Calculated properties

With DFT-r2SCAN, we obtain for NiVF6 (space group #148) (remark: not the ground state; doubtful: the run may have ended in a false, metastable or unconverged electronic or spin state) a density of states within about 0.2 eV of the Fermi level of 0.635 states/eV per atom and a spin polarisation near the Fermi level of 100 %. With BEEF-vdW, we obtain for HoVO4 (space group #141) an energy of formation of -3.07 eV/atom. Calculations on a P atom occupying a Cr lattice site in scheelite-type SrCrO4 with r2SCAN with HSE06 band edges (remark: further charges may be stable) yield an emission width at 300 K (electron capture at charge 0) of 0.68 eV. With DFT-r2SCAN, we obtain for FeSbTe (space group #14) a field gradient Vzz (Fe) of 3.98 ×10²¹ V/m², a field gradient's asymmetry (Fe) of 0.56, a field gradient Vzz (Sb) of -32.6 ×10²¹ V/m², a field gradient's asymmetry (Sb) of 0.70, a quadrupole coupling size (Sb) of 428 MHz and a highest NQR line (Sb) of 119 MHz.